Calculated properties

monoclinic AuCl3 (gold trichloride) (space group No. 14) by HSE06+D3 => conventional cell volume (16 atoms) 456.0 Å³, volume per atom 28.50 Å³
orthorhombic lead cadmium oxide (Pb2Cd3O7) (space group No. 36) by DFT (r2SCAN) => unit cell volume 658.1 Å³, number of formula units Z 4
tetragonal intermetallic Mg4PdIn3 (space group No. 123) by DFT (r2SCAN) => volume of the unit cell 166.8 Å³, number of formula units Z 1
orthorhombic potassium scandium oxide (K5ScO4) (space group No. 59) by DFT (r2SCAN) => cell volume 413.8 Å³, number of formula units Z 2, volume per atom 20.69 Å³